Computed values

Q: What does AM05 give for AuY2Ge (#38)?
A: The volume is 23.0 Å³ per atom.

Q: What does DFT-r2SCAN give for GaAuSc (#187)?
A: The volume is 18.3 Å³ per atom.